DFT results

When intermetallic TiNbMo4 (No. 164) is calculated with HISS, the lowest optical phonon at the zone centre (negative if imaginary) is 179.1 cm⁻¹.
We ran DFT-r2SCAN on L12 Pt3Al ((001)-plane biaxial strain: -3.6%) and found that its lowest optical phonon at the zone centre (negative if imaginary) is 97.79 cm⁻¹.
When Ca2MnI6 (calcium manganese iodide) (No. 162) is calculated with DFT (LDA), the lowest optical phonon at the zone centre (negative if imaginary) is 28.78 cm⁻¹.
We ran DFT-PBEsol on intermetallic CaCu4Cd (No. 216) and found that its lowest optical phonon at the zone centre (negative if imaginary) is 101.8 cm⁻¹.
We ran PET-OMAD-S (machine-learned potential) on NbTiRuC (niobium titanium ruthenium carbide) (No. 187) and found that its lowest optical phonon at the zone centre (negative if imaginary) is 41.76 cm⁻¹.
When VFeCoZn (F-43m) is calculated with DFT-r2SCAN, the lowest optical phonon at the zone centre (negative if imaginary) is 236.8 cm⁻¹.
We ran SevenNet-0 (machine-learned potential) on Pb3SnS4 (lead tin sulfide) (No. 166) ((0001)-plane biaxial strain: +2.4%) and found that its lowest optical phonon at the zone centre (negative if imaginary) is -76.73 cm⁻¹.
We ran HSEsol on CaAlF6 (calcium aluminum fluoride) (No. 225) and found that its lowest optical phonon at the zone centre (negative if imaginary) is 51.03 cm⁻¹.
We ran DFT-r2SCAN on SrTe (strontium telluride) (No. 194) (P = 6 GPa) and found that its lowest optical phonon at the zone centre (negative if imaginary) is 98.26 cm⁻¹.
We ran PET-OMAD-S (machine-learned potential) on intermetallic Ta2NbRu (No. 123) ((100)-plane biaxial strain: -2.25%) and found that its lowest optical phonon at the zone centre (negative if imaginary) is 117.7 cm⁻¹.
When Hf5C4O (No. 71) is calculated with MACE-MPA-0 (machine-learned potential), the lowest optical phonon at the zone centre (negative if imaginary) is 97.67 cm⁻¹.
We ran MACE-MPA-0 (machine-learned potential) on La2Ni3Ge (P-6m2) and found that its lowest optical phonon at the zone centre (negative if imaginary) is 71.01 cm⁻¹.
We ran DFT (LDA) on Sn2Te3 (P-3m1) and found that its lowest optical phonon at the zone centre (negative if imaginary) is 43.13 cm⁻¹.
We ran PET-MAD-S 1.6 (machine-learned potential) on RbGaP (rubidium gallium phosphide) (No. 12) and found that its lowest optical phonon at the zone centre (negative if imaginary) is 66.33 cm⁻¹.
We ran MACE-MPA-0 (machine-learned potential) on ZnZrO3 (zinc zirconium oxide) (No. 161) and found that its lowest optical phonon at the zone centre (negative if imaginary) is 53.01 cm⁻¹.
When intermetallic Hf2CrIn (No. 123) (uniaxial strain ∥ [100]: +2.4%, transverse dimensions constant) is calculated with DFT-r2SCAN (remark: doubtful: differences from other cells or methods may come from unequal k-meshes, smearings or other settings), the lowest optical phonon at the zone centre (negative if imaginary) is 79.55 cm⁻¹.
We ran DFT-r2SCAN on KCl3 (potassium chloride) (No. 166) and found that its lowest optical phonon at the zone centre (negative if imaginary) is 72.18 cm⁻¹.
We ran DFT (LDA) on Hg2B (mercury boride) (No. 164) and found that its lowest optical phonon at the zone centre (negative if imaginary) is -112.1 cm⁻¹.
We ran MACE-MPA-0 (machine-learned potential) on Sr2Cu2MgO2Se2 (No. 139) and found that its lowest optical phonon at the zone centre (negative if imaginary) is 22.61 cm⁻¹.
When Al4TeSe2S (No. 6) is calculated with MACE-MPA-0+D3(BJ) (machine-learned potential), the lowest optical phonon at the zone centre (negative if imaginary) is 54.30 cm⁻¹.
We ran DFT-r2SCAN on ScIn3AlN5 (R3m) and found that its lowest optical phonon at the zone centre (negative if imaginary) is 55.47 cm⁻¹.
When intermetallic Zr2RuHg (No. 123) is calculated with DFT-r2SCAN, the lowest optical phonon at the zone centre (negative if imaginary) is 77.14 cm⁻¹.
We ran MACE-MPA-0 (machine-learned potential) on Ca2BiI (calcium bismuth iodide) (No. 166) and found that its lowest optical phonon at the zone centre (negative if imaginary) is 12.58 cm⁻¹.
We ran PET-OMat-S (machine-learned potential) on Os4O5 (osmium oxide) (No. 63) and found that its lowest optical phonon at the zone centre (negative if imaginary) is -37.38 cm⁻¹.
We ran MACE-MPA-0 (machine-learned potential) on BaLaAgS3 (Cmcm) (+3% uniaxial strain along [001]) and found that its lowest optical phonon at the zone centre (negative if imaginary) is 40.84 cm⁻¹.
When SrAuO2 (strontium gold oxide) (No. 12) is calculated with DFT-PBEsol, the lowest optical phonon at the zone centre (negative if imaginary) is 60.56 cm⁻¹, the mean lattice thermal conductivity at 300 K is 5.429 W/(m K) and the mean lattice thermal conductivity at 300 K with a single isotope of each element is 5.446 W/(m K).
We ran r²SCAN+D3(BJ) on NbCdI4 (C2/m) (remark: doubtful: the cells may be in different spin or electronic states, so their differences needn't come from the stated change) and found that its lowest optical phonon at the zone centre (negative if imaginary) is 47.63 cm⁻¹.
When TaNS (No. 12) is calculated with DFT-HSE06, the lowest optical phonon at the zone centre (negative if imaginary) is 22.07 cm⁻¹.
We ran SevenNet-0 (machine-learned potential) on Cu2CdPbSTe3 (No. 8) and found that its lowest optical phonon at the zone centre (negative if imaginary) is 30.86 cm⁻¹.
We ran r²SCAN+D3(BJ) on MgGa2SiN4 (I-42m) and found that its lowest optical phonon at the zone centre (negative if imaginary) is 213.6 cm⁻¹, its mean electronic relative permittivity is 4.758, its long-wavelength refractive index (mean over directions) is 2.181 and its birefringence (extraordinary less ordinary index) is 0.017.
When intermetallic NbV2Pd3 (No. 123) is calculated with MACE-MPA-0 (machine-learned potential), the lowest optical phonon at the zone centre (negative if imaginary) is 79.82 cm⁻¹.
We ran DFT-PBEsol on Nb3VC2Si2 (Pm) and found that its lowest optical phonon at the zone centre (negative if imaginary) is 161.6 cm⁻¹, its electron-phonon coupling constant λ is 0.492 and its electrons' mean free path at 300 K is 5.011 nm.